Simulation summary

With r2SCAN, we obtain for Ni9CuSb2 [P4/mmm] a Ni 3d partial density of states at the Fermi level per eV per Ni atom of 0.40, a Cu 3d partial density of states at the Fermi level per eV per Cu atom of 0.24, a Sb 5s partial density of states at the Fermi level per eV per Sb atom of 0.040 and a Sb 5p partial density of states at the Fermi level per eV per Sb atom of 0.13. Calculations on Ti2InB2 [Cmmm] with r2SCAN yield a Ti 3d partial density of states at the Fermi level per eV per Ti atom of 0.78, an In 5s partial density of states at the Fermi level per eV per In atom of 0.008, an In 5p partial density of states at the Fermi level per eV per In atom of 0.16 and a B 2p partial density of states at the Fermi level per eV per B atom of 0.068. With r2SCAN, we obtain for Ba8Pd2In3 [C2/m] a Ba 5d partial density of states at the Fermi level per eV per Ba atom of 0.71, a Pd 4d partial density of states at the Fermi level per eV per Pd atom of 0.074, an In 5s partial density of states at the Fermi level per eV per In atom of 0.032 and an In 5p partial density of states at the Fermi level per eV per In atom of 0.83. Calculations on BaPt2Bi2 [I4/mmm] with r2SCAN+rVV10 yield a Ba 5d partial density of states at the Fermi level per eV per Ba atom of 0.37, a Pt 5d partial density of states at the Fermi level per eV per Pt atom of 0.32, a Bi 6s partial density of states at the Fermi level per eV per Bi atom of 0.048 and a Bi 6p partial density of states at the Fermi level per eV per Bi atom of 0.40. Calculations on La2ScPt4Al3 [P-4m2] with r2SCAN yield a La 5d partial density of states at the Fermi level per eV per La atom of 0.90, a La 4f partial density of states at the Fermi level per eV per La atom of 0.10, a Sc 3d partial density of states at the Fermi level per eV per Sc atom of 0.76, a Pt 5d partial density of states at the Fermi level per eV per Pt atom of 0.28 and an Al 3p partial density of states at the Fermi level per eV per Al atom of 0.57. Calculations on ScHf2Ti3N6 [C2/m] with r2SCAN yield a Sc 3d partial density of states at the Fermi level per eV per Sc atom of 0.27, a Hf 5d partial density of states at the Fermi level per eV per Hf atom of 0.28, a Ti 3d partial density of states at the Fermi level per eV per Ti atom of 0.96 and a N 2p partial density of states at the Fermi level per eV per N atom of 0.094. Calculations on Ir2SnSi2 [I4/mmm] with r2SCAN yield an Ir 5d partial density of states at the Fermi level per eV per Ir atom of 0.31, a Sn 5s partial density of states at the Fermi level per eV per Sn atom of 0.13, a Sn 5p partial density of states at the Fermi level per eV per Sn atom of 0.33 and a Si 3p partial density of states at the Fermi level per eV per Si atom of 0.14. With r2SCAN, we obtain for HfTi5Ru6 [Immm] a Hf 5d partial density of states at the Fermi level per eV per Hf atom of 0.13, a Ti 3d partial density of states at the Fermi level per eV per Ti atom of 0.21 and a Ru 4d partial density of states at the Fermi level per eV per Ru atom of 0.10. Calculations on VAu2 [Immm] with r2SCAN yield a V 3d partial density of states at the Fermi level per eV per V atom of 0.94 and an Au 5d partial density of states at the Fermi level per eV per Au atom of 0.082. Calculations on Bi3O2(PO4)2 [P-1] with r2SCAN yield a Bi 6s partial density of states at the Fermi level per eV per Bi atom of 0.16, a Bi 6p partial density of states at the Fermi level per eV per Bi atom of 0.057, a P 3p partial density of states at the Fermi level per eV per P atom of 0.008 and an O 2p partial density of states at the Fermi level per eV per O atom of 0.31. Calculations on Sr2MnPt4Sb3 [P-4m2] with r2SCAN yield a Sr 4d partial density of states at the Fermi level per eV per Sr atom of 0.38, a Mn 3d partial density of states at the Fermi level per eV per Mn atom of 0.21, a Pt 5d partial density of states at the Fermi level per eV per Pt atom of 0.31, a Sb 5s partial density of states at the Fermi level per eV per Sb atom of 0.044 and a Sb 5p partial density of states at the Fermi level per eV per Sb atom of 0.41. With r2SCAN, we obtain for Y4Ru2Zn [R-3m] an Y 4d partial density of states at the Fermi level per eV per Y atom of 0.63, a Ru 4d partial density of states at the Fermi level per eV per Ru atom of 0.37 and a Zn 3d partial density of states at the Fermi level per eV per Zn atom of 0.007.